| Compound | Symmetry | Method | Result |
|---|---|---|---|
| Sc2Br3 | C2/m, No. 12 | r2SCAN+rVV10 | cell volume V 556.2 Å³; number of atoms in the cell 20 |
| MgIn2ZnF6 | Fm-3m, No. 225 | HISS+SOC | unit cell volume (40 atoms) 554.2 Å³ |
| Mn6FeOsIr2 | I4_1md, No. 109 | r2SCAN | unit cell volume 539.2 Å³; number of formula units Z 4 |
| WSiN2 | P3m1, No. 156 | r2SCAN+SOC | unit cell volume 41.54 Å³; number of formula units Z 1; volume per atom 10.38 Å³ |
| Cs2CrS4 | Pnma, No. 62 | r2SCAN+rVV10 | conventional cell volume 861.0 Å³; number of atoms in the cell 28 |
| AlGaO3 | R-3, No. 148 | PBEsol | unit cell volume (hexagonal axes, 30 atoms) 274.2 Å³; volume per atom 9.139 Å³ |
| HfTi4S3Se7 | P3m1, No. 156 | r2SCAN+D3(BJ) | unit-cell volume 324.9 Å³; number of formula units Z 1 |
| BaSrLaTaO6 | R3, No. 146 | MACE-MPA-0 (machine-learned potential) | volume of the conventional unit cell (hexagonal axes) 485.0 Å³; number of atoms in the cell 30; volume per atom 16.17 Å³ |
| Sc2RuIr | Cmmm, No. 65 | r2SCAN+rVV10 | cell volume 129.7 Å³; number of atoms in the cell 8 |
| Mg2Pb3S4Se | Imm2, No. 44 | BLYP+D3(BJ) | volume of the conventional unit cell 475.6 Å³; number of atoms in the cell 20 |
| β-PbO2 | - | MACE-MPA-0 (a learned potential that was trained on PBE), at its own relaxed structure and not DFT's | volume of the unit cell (6 atoms) 89.22 Å³ |
| CaGeTe2 | P1 | r2SCAN | volume of the conventional unit cell 124.9 Å³; number of atoms in the cell 4 |
| Mo6CoIr | Pm-3, No. 200 | PBE | unit cell volume 120.8 Å³; number of atoms in the cell 8; volume per atom 15.11 Å³ |
| MnRhAs | Pnma | r2SCAN | cell volume V 181.0 Å³; number of formula units Z 4; volume per atom 15.08 Å³ |
| Be | P6_3/mmc, No. 194 | optB88-vdW | unit cell volume 15.70 Å³; number of atoms in the cell 2 |
| Nb3Mo3PtAl | R3, No. 146 | MACE-MPA-0 (machine-learned potential) | volume of the unit cell (hexagonal axes) 397.7 Å³; number of formula units Z 3; volume per atom 16.57 Å³ |
| TaPTe | C2/m, No. 12 | r2SCAN | unit cell volume 238.4 Å³; number of formula units Z 4 |
| PtNi5 | P-6m2, No. 187 | PBEsol | unit-cell volume 68.96 Å³; number of formula units Z 1; volume per atom 11.49 Å³ |
| Pt2PdZn4 | I4/mmm, No. 139 | LDA | volume of the conventional unit cell (Z = 2) 206.3 Å³ |
| Ni3Cu | I4/mmm, No. 139 | r2SCAN | unit cell volume 85.68 Å³; number of formula units Z 2 |
| CuNiF5 | C2/c, No. 15 | r2SCAN+U | unit cell volume 318.9 Å³; number of formula units Z 4 |
| Co3Au7 | C2/m, No. 12 | EAM (force field) | cell volume 304.2 Å³; number of atoms in the cell 20; volume per atom 15.21 Å³ |
| BiMnF8 | C2/m | r2SCAN+U | unit cell volume (Z = 2) 279.0 Å³ |
| V6CrGa | Pm-3, No. 200 | r2SCAN | cell volume V (8 atoms) 105.8 Å³ |